DFT results

According to r2SCAN meta-GGA, La₂Zn₃AlGe₄ (P4̄m2, No. 115) has a permittivity at 633 nm (ε1) of -0.71 and a permittivity at 633 nm (ε2) of 28.
According to HSE06+D3(BJ), Si₆H₂₂N₂O₆P₂ (P2₁/c, No. 14) has a theoretical smallest direct gap of 5.078 eV.
According to r2SCAN+D3(BJ)-ATM, HfTi₅In₂ (Cmmm, No. 65) has an energy of mixing from Ti3In and Hf3In in the I4/mmm structure of 27.78 meV/atom.
At the r2SCAN+rVV10 level, SiTe₃ (Pnma, No. 62) shows a states at Fermi level with spin-orbit coupling of 0.06 per eV per atom.
According to r2SCAN + spin-orbit coupling, kesterite Ag₂ZnGeS₄ has a undoped Seebeck coefficient with scattering by density of states (900 K) of -769 μV/K.
According to r2SCAN+rVV10, BaSrMnS₃ (Pnma, No. 62) (at 600 K) has a frequency below which heat is carried (50%) of 47 cm-1 and a frequency below which heat is carried (90%) of 117 cm-1.
According to PET-OMat-S (machine-learned potential), D022-Mn3Ga (I4/mmm) (-2% uniaxial strain along [001]) has a lowest optical phonon at the zone centre (negative if imaginary) of 179.6 cm⁻¹.
At the r2SCAN+U level, LaCoF₅ (C2/c, No. 15) (remark: without LO-TO splitting) shows a highest zone-center phonon of 511 cm-1.